Calculated properties

crystal & symmetry & functional & result \\
\hline
MgPbPt6O8 & Pm-3 & PBE & unit cell volume 200.2 Å³; number of formula units Z 1 \\
Sc$_4$PdNi$_2$Zn & R$\bar{3}$m & PET-OMat-S (machine-learned potential) & unit-cell volume (hexagonal axes, 24 atoms) 411.8 Å³ \\